Simulation summary

When NiBaO₂ (Cmcm, #63) (+3.6% shear strain between [001] and [010]) is calculated with HSE06, the calculated smallest valence-to-conduction band gap at the same k-point is 2.829 eV, the elastic strain energy is 1.599 meV atom⁻¹ and the shearing stress (τ) is 0.896 GPa.
When t-hafnia (-1.6% uniaxial strain along [110]) is calculated with HSE06 (remark: doubtful), the harmonic average of the effective mass of holes over crystal directions is 1.118 m_0.
We ran HSE06 on the Se vacancy (VSe) in NbCu₂AgSe₄ (P4̄2m, #111) and found that its E(+1/0) - E_VBM is 0.31 eV, its E_CBM - E(+1/0) is 1.71 eV, its E(0/-1) - E_VBM is 1.86 eV and its E_CBM - E(0/-1) is 0.16 eV.
We ran r²SCAN on Cd₄Cs₃F₁₂ (Im3̄m, #229) and found that its cesium 5p occupation number per atom is 6.0, its DOS-weighted average of E − E_F over occupied Cs 5p states is -4.61 eV, its cadmium 4d occupation number per atom is 9.9, its DOS-weighted average of E − E_F over occupied Cd 4d states is -5.31 eV, its fluorine 2p occupation number per atom is 5.8 and its DOS-weighted average of E − E_F over occupied F 2p states is -1.60 eV.
We ran r²SCAN+U on MnLi₂Br₄ (Cmmm, #65) and found that its electric field gradient V_zz at Li is 0.00 ×10²¹ V/m², its electric field gradient V_zz at Mn is 0.32 ×10²¹ V/m², its asymmetry parameter η of the Mn EFG tensor is 0.02, its magnitude of C_Q(Mn) is 2.55 MHz and its highest NQR transition frequency for Mn is 0.764 MHz.
We ran HSE06 on NbHfSr₂O₆ (Fm3̄m, #225) and found that its maximum magnitude of the atomic-sphere moment μ(Nb) is 0.43 Bohr magnetons.
We ran r²SCAN+rVV10 on C6H15N3OP2 (P-3) and found that its magnitude of C_Q(N) is 5.61 MHz and its highest NQR transition frequency for N is 4.66 MHz.
We ran PBEsol on Ir₃ZrGe₂Si₂ (Pm, #6) and found that its density of electronic states g(E) within roughly 0.2 eV on either side of the Fermi level is 0.504 states/eV per atom.
We ran r²SCAN+U+rVV10 on chromium trifluoride (R3̄, #148) and found that its calculated energy gap is 3.63 eV.
We ran r²SCAN, Reuss's bound at 300 K on In₈NiSc₂ (P4/mmm, #123) and found that its bulk modulus in the Reuss approximation at T = 300 K from the r2SCAN meta-GGA is 65.6 GPa.
We ran r²SCAN on Ni3P (Cmcm) and found that its average volume of nickel atoms by Bader partitioning is 10.3 Å3 and its average volume of phosphorus atoms by Bader partitioning is 11.9 Å3.
When amorphous silicon-carbon-hydrogen (9 at.% Si, 54 at.% C and 37 at.% H, density 2.378 g/cm³) is calculated with r²SCAN+rVV10 (remark: a learned potential made the glass; the glass is under strong stress), the P is 15.3 GPa.
We ran r²SCAN+U on WAlBa₂O₆ (I4/mmm, #139) and found that its volume per atom is 12.6 Å³/atom.
When C₁₄H₁₂Br₂CdN₄S₂ (P1̄, #2) is calculated with r²SCAN+rVV10, the volume per atom is 12.3 Å³/atom.
When MgTiNi2Sb2 (I-42d) is calculated with r²SCAN, the magnesium phonon band centre is 249 cm-1, the titanium phonon band centre is 228 cm-1, the nickel phonon band centre is 200 cm-1 and the antimony phonon band centre is 148 cm-1.
We ran the RPA on two polymorphs on Gd2S3-type yttria (Pnma, #62) and found that its RPA correction to ΔE relative to the starting polymorph is 0.0 meV atom⁻¹ and its RPA energy relative to the starting structure is 0.0 meV atom⁻¹.